DFT results

compound & space group & system & theory & result \\
\hline
ZrVCu & Imma & - & r2SCAN meta-GGA & volumetric mass density 7.186 g/cm³; mean distance to the closest neighbouring atom 2.606 Å; lattice constant a 4.736 Å; length of lattice vector b 5.307 Å; unit cell dimension c 7.565 Å; mean distance d$_{avg}$ of the 12 nearest atoms from the Cu site 2.791 Å \\
MnGaAl3 & Imma & spins alternating (110) planes & GGA-PBEsol & volumetric mass density 4.516 g/cm³; mean distance to the closest neighbouring atom 2.433 Å \\